Computed values

Within HSE12, PtMgSi in F$\bar{4}$3m is found to have a unit-cell volume (12 atoms) of 207.6 Å³.

Co$_3$Ag$_5$F$_{14}$ in R$\bar{3}$m was studied in r²SCAN, where its unit-cell volume (hexagonal axes) equals 892.3 Å³ and its number of atoms in the cell equals 66.

GeSb2Se2Te2 in R-3m was studied in r²SCAN, where its unit-cell volume (hexagonal axes, 21 atoms) equals 573.0 Å³.

Co$_4$TiGe$_3$ in I4/mmm was studied in PET-OMat-S (machine-learned potential), where its unit-cell volume (16 atoms) equals 199.1 Å³.

Within EAM (force field), L12 Cu3Au in Pm-3m is found to have a unit-cell volume of 52.74 Å³ and a number of atoms in the cell of 4.

Within r²SCAN, Al$_2$Cu$_2$AgPt$_3$ in Pmmm is found to have a unit-cell volume of 112.4 Å³, a number of atoms in the cell of 8 and a volume per atom of 14.06 Å³.

ZnMn$_4$C$_2$P in P$\bar{6}$m2 was studied in r²SCAN, where its unit-cell volume equals 87.84 Å³ and its number of formula units Z equals 1.

V12Ga3As in Pmmm was studied in r²SCAN, where its unit-cell volume (16 atoms) equals 215.4 Å³.

Within PET-OMat-S (machine-learned potential), CdZn5S6 in P3m1 is found to have a unit-cell volume (Z = 1) of 253.5 Å³ and a volume per atom of 21.13 Å³.

TaRePb2Si2 in C2/m was studied in SevenNet-l3i5 (machine-learned potential), where its unit-cell volume equals 218.9 Å³ and its number of formula units Z equals 2.

PdNi in P4mm was studied in MEAM (force field), where its unit-cell volume (6 atoms) equals 78.07 Å³.

Within r²SCAN, Au$_4$Ag$_4$SeS$_3$ in Cm is found to have a unit-cell volume of 561.8 Å³ and a number of formula units Z of 2.